## tetragonal SrTiO3 (I4/mcm), neutral Ti vacancy, Ti-rich
DFT (r2SCAN) results
net magnetic moment change Δμ: 0.0 μB

## KCr(SO4)2 (P-3), neutral vacancy on the O sublattice, 2d (1/3, 2/3, z) with z = 0.11, O-rich chemical potentials
r²SCAN+U results
net magnetic moment change Δμ: 0.0 μB